Within r2SCAN meta-GGA, Al2Ir3La5 in No. 199 is found to have a Vzz at the Al nucleus of 2.28 ×10²¹ V/m², an EFG asymmetry parameter η at the Al site of 0.00, an absolute value of the nuclear quadrupole coupling constant of aluminum of 8.08 MHz and a highest-frequency Al NQR line of 2.42 MHz.
Within r2SCAN meta-GGA, Zn3AuIrNiZr3 in No. 174 is found to have a Vzz at the Zr nucleus of 4.56 ×10²¹ V/m², an EFG asymmetry parameter η at the Zr site of 0.38, an absolute value of the nuclear quadrupole coupling constant of zirconium of 19.4 MHz, a highest-frequency Zr NQR line of 5.67 MHz, a Vzz at the Ni nucleus of 6.06 ×10²¹ V/m² and an EFG asymmetry parameter η at the Ni site of 0.00.
Ir2InB2 in I4/mmm was studied in r2SCAN meta-GGA, where its Vzz at the In nucleus equals -12.2 ×10²¹ V/m², its EFG asymmetry parameter η at the In site equals 0.00, its absolute value of the nuclear quadrupole coupling constant of indium equals 228 MHz, its highest-frequency In NQR line equals 38.0 MHz, its Vzz at the B nucleus equals -1.28 ×10²¹ V/m² and its EFG asymmetry parameter η at the B site equals 0.00.
Within r2SCAN meta-GGA, Sr2Mg4Zn3Al in P-4m2 is found to have a Vzz at the Sr nucleus of 1.44 ×10²¹ V/m², an EFG asymmetry parameter η at the Sr site of 0.20, an absolute value of the nuclear quadrupole coupling constant of strontium of 10.6 MHz, a highest-frequency Sr NQR line of 1.76 MHz, a Vzz at the Al nucleus of -1.78 ×10²¹ V/m² and an EFG asymmetry parameter η at the Al site of 0.00.
ZrHf3Sc4N8 in No. 166 was studied in r2SCAN meta-GGA, where its Vzz at the Hf nucleus equals -1.10 ×10²¹ V/m², its EFG asymmetry parameter η at the Hf site equals 0.30, its absolute value of the nuclear quadrupole coupling constant of hafnium equals 89.9 MHz, its highest-frequency Hf NQR line equals 19.1 MHz, its Vzz at the Zr nucleus equals 0.23 ×10²¹ V/m² and its EFG asymmetry parameter η at the Zr site equals 0.00.
Within r2SCAN meta-GGA, TiHfSc2N4 in No. 10 is found to have a Vzz at the Hf nucleus of -0.82 ×10²¹ V/m², an EFG asymmetry parameter η at the Hf site of 0.33, an absolute value of the nuclear quadrupole coupling constant of hafnium of 66.7 MHz, a highest-frequency Hf NQR line of 14.1 MHz, a Vzz at the Ti nucleus of -0.47 ×10²¹ V/m² and an EFG asymmetry parameter η at the Ti site of 0.75.
Within r2SCAN meta-GGA, ZnNiLa2C in No. 123 is found to have a Vzz at the La nucleus of -28.5 ×10²¹ V/m², an EFG asymmetry parameter η at the La site of 0.12, an absolute value of the nuclear quadrupole coupling constant of lanthanum of 142 MHz, a highest-frequency La NQR line of 30.4 MHz, a Vzz at the Ni nucleus of -5.75 ×10²¹ V/m² and an EFG asymmetry parameter η at the Ni site of 0.00.
Within r²SCAN+rVV10, Ra2PI in No. 166 is found to have a Vzz at the Ra nucleus of 8.06 ×10²¹ V/m², an EFG asymmetry parameter η at the Ra site of 0.00, a Vzz at the P nucleus of 1.00 ×10²¹ V/m², an EFG asymmetry parameter η at the P site of 0.00, a Vzz at the I nucleus of 1.69 ×10²¹ V/m² and an EFG asymmetry parameter η at the I site of 0.00.
Within r²SCAN+rVV10, YLa2As2 in No. 127 is found to have a Vzz at the As nucleus of -0.76 ×10²¹ V/m², an EFG asymmetry parameter η at the As site of 0.94, an absolute value of the nuclear quadrupole coupling constant of arsenic of 5.75 MHz and a highest-frequency As NQR line of 3.27 MHz.
Within r2SCAN meta-GGA, RhWP2 in No. 194 is found to have a Vzz at the W nucleus of -8.89 ×10²¹ V/m², an EFG asymmetry parameter η at the W site of 0.00, a Vzz at the Rh nucleus of -0.92 ×10²¹ V/m², an EFG asymmetry parameter η at the Rh site of 0.00, a Vzz at the P nucleus of 1.26 ×10²¹ V/m² and an EFG asymmetry parameter η at the P site of 0.00.
Within r2SCAN meta-GGA, Pb3Mg5Rb2 in No. 139 is found to have a Vzz at the Rb nucleus of 0.53 ×10²¹ V/m², an EFG asymmetry parameter η at the Rb site of 0.00, an absolute value of the nuclear quadrupole coupling constant of rubidium of 1.70 MHz and a highest-frequency Rb NQR line of 0.850 MHz.
Within r²SCAN+rVV10, Sr6As2N in No. 14 is found to have a Vzz at the As nucleus of -5.96 ×10²¹ V/m², an EFG asymmetry parameter η at the As site of 0.72, an absolute value of the nuclear quadrupole coupling constant of arsenic of 44.9 MHz, a highest-frequency As NQR line of 24.3 MHz, a Vzz at the N nucleus of -1.40 ×10²¹ V/m² and an EFG asymmetry parameter η at the N site of 0.74.
GaTl2RbF6 in No. 14 was studied in r2SCAN meta-GGA, where its Vzz at the Ga nucleus equals 1.17 ×10²¹ V/m², its EFG asymmetry parameter η at the Ga site equals 0.83, its absolute value of the nuclear quadrupole coupling constant of gallium equals 4.84 MHz and its highest-frequency Ga NQR line equals 2.68 MHz.
RbBaNbS4 in P21/m was studied in r²SCAN+rVV10, where its Vzz at the Rb nucleus equals 1.08 ×10²¹ V/m², its EFG asymmetry parameter η at the Rb site equals 0.59, its absolute value of the nuclear quadrupole coupling constant of rubidium equals 3.49 MHz, its highest-frequency Rb NQR line equals 1.84 MHz, its Vzz at the Ba nucleus equals -5.56 ×10²¹ V/m² and its EFG asymmetry parameter η at the Ba site equals 0.94.
Within r2SCAN meta-GGA, YNiCu2Zn in Imm2 is found to have a Vzz at the Zn nucleus of 1.28 ×10²¹ V/m², an EFG asymmetry parameter η at the Zn site of 0.82, an absolute value of the nuclear quadrupole coupling constant of zinc of 3.78 MHz and a highest-frequency Zn NQR line of 1.03 MHz.
CsPbCuS2 in P2/c was studied in r²SCAN+rVV10, where its Vzz at the Cs nucleus equals 4.64 ×10²¹ V/m², its EFG asymmetry parameter η at the Cs site equals 0.87, its absolute value of the nuclear quadrupole coupling constant of cesium equals 0.385 MHz, its highest-frequency Cs NQR line equals 0.076 MHz, its Vzz at the Pb nucleus equals 30.8 ×10²¹ V/m² and its EFG asymmetry parameter η at the Pb site equals 0.07.
ordered Ge0.5Si0.5 in No. 164 was studied in r2SCAN meta-GGA, where its Vzz at the Ge nucleus equals -0.132 ×10²¹ V/m², its EFG asymmetry parameter η at the Ge site equals 0.00, its absolute value of the nuclear quadrupole coupling constant of germanium equals 0.624 MHz, its highest-frequency Ge NQR line equals 0.104 MHz, its Vzz at the Si nucleus equals 0.84 ×10²¹ V/m² and its EFG asymmetry parameter η at the Si site equals 0.00.
RbBa2N15 in No. 13 was studied in r2SCAN meta-GGA, where its Vzz at the Rb nucleus equals -3.96 ×10²¹ V/m², its EFG asymmetry parameter η at the Rb site equals 0.06, its absolute value of the nuclear quadrupole coupling constant of rubidium equals 12.8 MHz, its highest-frequency Rb NQR line equals 6.40 MHz, its Vzz at the Ba nucleus equals 3.23 ×10²¹ V/m² and its EFG asymmetry parameter η at the Ba site equals 1.
Ca2SrF7 in No. 12 was studied in r2SCAN meta-GGA, where its Vzz at the Sr nucleus equals -0.42 ×10²¹ V/m², its EFG asymmetry parameter η at the Sr site equals 0.12, its absolute value of the nuclear quadrupole coupling constant of strontium equals 3.11 MHz, its highest-frequency Sr NQR line equals 0.517 MHz, its Vzz at the Ca nucleus equals 1.08 ×10²¹ V/m² and its EFG asymmetry parameter η at the Ca site equals 0.09.
Within r2SCAN meta-GGA, Ga4Au3Ba in No. 123 is found to have a Vzz at the Ba nucleus of 6.31 ×10²¹ V/m², an EFG asymmetry parameter η at the Ba site of 0.00, an absolute value of the nuclear quadrupole coupling constant of barium of 36.0 MHz, a highest-frequency Ba NQR line of 18.0 MHz, a Vzz at the Ga nucleus of -3.59 ×10²¹ V/m² and an EFG asymmetry parameter η at the Ga site of 0.75.
Within r2SCAN meta-GGA, SnNpNa2S4 in No. 10 is found to have a Vzz at the Sn nucleus of 1.34 ×10²¹ V/m² and an EFG asymmetry parameter η at the Sn site of 0.59.
CoK2Cl4F2 in No. 12 was studied in r²SCAN+U, where its Vzz at the K nucleus equals -0.84 ×10²¹ V/m², its EFG asymmetry parameter η at the K site equals 0.90, its absolute value of the nuclear quadrupole coupling constant of potassium equals 1.23 MHz, its highest-frequency K NQR line equals 0.692 MHz, its Vzz at the Co nucleus equals -14.4 ×10²¹ V/m² and its EFG asymmetry parameter η at the Co site equals 0.32.
C14H14Br2N6O in No. 2 was studied in r²SCAN+rVV10, where its Vzz at the O nucleus equals -12.3 ×10²¹ V/m², its EFG asymmetry parameter η at the O site equals 0.84, its absolute value of the nuclear quadrupole coupling constant of oxygen equals 7.63 MHz and its highest-frequency O NQR line equals 2.07 MHz.
Ra2CdAs2 in Cmc21 was studied in r²SCAN+rVV10, where its Vzz at the Cd nucleus equals -5.76 ×10²¹ V/m² and its EFG asymmetry parameter η at the Cd site equals 0.74.